Computed values

formula; symmetry; case; method; remark; result
CrB-type SrSi(010) slab; -; Sr-terminated, with Si beneath; DFT (r2SCAN); -; scalar surface stress ½ Tr f (positive if tensile) 0.9 N/m
AlB₃C₃; Pnma; -; the RPA on formation and cohesion (on r2SCAN's orbitals); -; "RPA formation energy -0.04 eV per atom; RPA atomization energy per atom 5.95 eV per atom"
beta-HgCrO₄; -; neutral oxygen vacancy (VO), 8g position, fractional coordinates 0.24, 0.47, 0.25, O-rich chemical potential; DFT (r2SCAN); -; "formation energy without structural relaxation 3.48 eV; ΔM_tot 0.0 μ_B"
CrAlB₄; Immm; -; DFT (r2SCAN); -; "unscreened Drude plasma frequency ħω_p 2.72 eV; minimum Drude plasma frequency over polarization directions 1.87 eV; solar-weighted absorptance of an optically thick sample 53 %; visible light transmission (VLT) through a 10 nm film 33 %; hyperbolic bandwidth 0.00 eV; mean imaginary dielectric constant ε₂ due to interband transitions at wavelengths of 800 to 2500 nm 24"
Sr₂Ca₂SiGeO₈; C2; -; r2SCAN+D3(BJ); doubtful; hole effective mass (harmonic mean over directions) 1.970 mₑ
TaRh; Pnma; -; r2SCAN+SOC; -; electronic DOS in a window of about ±0.2 eV centered on the Fermi energy 0.448 states/eV per atom
Cd3BeTe4; I-42m; -; HSE06 with spin–orbit coupling; -; undoped Seebeck coefficient α at 900 K (scattering rate ∝ DOS) -992 μV/K
Al₂BNP₂; Cm; using the Ga₂BNP₂ cell parameters; PET-MAD-S 1.6 (machine-learned potential); -; frequency of the lowest Γ-point optical mode (negative values denote imaginary frequencies) 203.3 cm-1
MgIr3In2; P4/mmm; -; DFT (r2SCAN); -; DOS at the Fermi level (SOC included) 0.21 per eV per atom
ZnMgPN₃; Cmc2₁; random alloy; hybrid DFT (HSE06); -; "theoretical E_g^SOC 4.55 eV; lowest direct bandgap E_g^dir at the computed k-points 5.52 eV; theoretical band gap bowing parameter 0.49 eV"
SrSnTe2; R-3m; -; PET-MAD-S 1.6 (machine-learned potential); -; frequency of the lowest Γ-point optical mode (negative values denote imaginary frequencies) 54.46 cm-1
C₁₃H₁₅O₄P; P2₁; -; r2SCAN+rVV10 shifted to the HSE06 gap; -; "RI at 589 nm (vibration direction 23° from a) 1.61; real part of the refractive index for E ∥ b at 589 nm 1.82; refractive index at 589 nm at 29° to the c axis 2.06"
C₁₄H₁₄ClN₃O; P1̄; -; r2SCAN with spin–orbit coupling; -; r2SCAN band gap with spin-orbit coupling 3.72 eV
CaMgPdGe₂; I4̄m2; -; DFT (r2SCAN); -; "CIELAB lightness L* 71; a* value 1; CIE 1976 b* coordinate -1; CIELAB chroma 1"
BaCaSi; Pnma; -; DFT (r2SCAN); -; "electric field gradient V_zz at Ba 7.79 ×10²¹ V/m²; η_Q(Ba) 0.39; magnitude of C_Q(Ba) 44.5 MHz; position of the highest-frequency peak in the barium NQR spectrum 22.8 MHz; electric field gradient V_zz at Ca -0.32 ×10²¹ V/m²; η_Q(Ca) 0.30"
PrAu₂Al₂; P4/nmm; -; DFT (r2SCAN); -; "λ at the reflectance dip 400 nm; dip reflectivity R_dip 40 %"
RaSrAl₄O₈; Imm2; -; DFT (r2SCAN); -; "average net Bader charge per Ra atom 1.67 e; average net Bader charge per Sr atom 1.65 e; average net Bader charge per Al atom 2.56 e; average net Bader charge per O atom -1.69 e"
Sc3AsS3; I4132; (310) surface; DFT (r2SCAN); -; surface energy 0.70 J/m2
Sc₂Pd₃Ga; P3̄m1; -; DFT (r2SCAN); -; "D_calc 7.99 g cm⁻³; signed distance to the hull of all other phases (positive above) 24 meV atom⁻¹; cohesive energy per atom 4.74 eV per atom; DOS(E_F) 0.54 per eV per atom"
SrSeO₃; Pnma; electrons; r2SCAN with spin–orbit coupling; -; "Seebeck coefficient at 600 K and a carrier concentration of 1e+18 cm⁻³ -767 μV/K; Seebeck coefficient at 600 K and a carrier concentration of 1e+19 cm⁻³ -569 μV/K; Seebeck coefficient at 600 K and a carrier concentration of 1e+20 cm⁻³ -370 μV/K; Seebeck coefficient at 600 K and a carrier concentration of 1e+21 cm⁻³ -169 μV/K"
MgNi₂TaO₆; R3; -; CHGNet 0.3.0 (machine-learned potential); without LO-TO splitting; maximum zone-center phonon frequency (no LO-TO splitting) 634 cm-1
KMg₄SbBi₂; P4/mmm; -; hybrid DFT (HSE06); -; frequency of the lowest Γ-point optical mode (negative values denote imaginary frequencies) 42.11 cm-1
NASICON NaTi₂(PO₄)₃; -; holes; HSE06 with spin–orbit coupling; -; "Seebeck coefficient at 600 K and a carrier concentration of 1e+18 cm⁻³ 672 μV/K; Seebeck coefficient at 600 K and a carrier concentration of 1e+19 cm⁻³ 474 μV/K; Seebeck coefficient at 600 K and a carrier concentration of 1e+20 cm⁻³ 278 μV/K; Seebeck coefficient at 600 K and a carrier concentration of 1e+21 cm⁻³ 96 μV/K"
Cu₂BeSiTe₄; I4̄2m; temp. 600 K; r2SCAN+rVV10; -; "ω at 50% κ_ph accumulation 38 cm-1; ω at 90% κ_ph accumulation 81 cm-1"
Mg3MoP4; Pmn21; -; PET-OMAD-S (machine-learned potential); -; frequency of the lowest Γ-point optical mode (negative values denote imaginary frequencies) 48.21 cm-1
A15 Fe; Pm3̄n; -; DFT (r2SCAN); -; "optical dielectric constant (real part, 633 nm) 1.4; dielectric loss factor ε″ at 633 nm wavelength 26"
Zr₆AlSb₂; P6̄2m; -; DFT (r2SCAN); -; "σ_abs/V for a small spherical nanoparticle in water at λ = 400–700 nm 15 μm²/μm³; σ_abs/V for a small spherical nanoparticle in water at λ = 700–1350 nm 3.8 μm²/μm³"
MnCr₂F₈; I4̄2m; -; r2SCAN+U; -; volume magnetization μ_0M 1.04 T
Pd₂AsSe; P2₁/c; -; AM05; -; electronic DOS in a window of about ±0.4 eV centered on the Fermi energy 0.479 states/eV per atom
Ta2Nb10InSn3; Pmmm; -; DFT (r2SCAN); -; "magnitude of C_Q(In) 14.9 MHz; position of the highest-frequency peak in the indium NQR spectrum 2.48 MHz"
La₈MgCo₆; R3̄; -; DFT (r2SCAN); -; net magnetic moment μ 0.07 μB per atom
Cu₂CdGeTe₂S₂; C2; nickel atom occupying a copper lattice site (NiCu); r2SCAN with HSE06 band edges; -; "trap level E_t − E_v (0/+1) 0.55 eV; trap depth E_c − E_t (0/+1) 0.49 eV"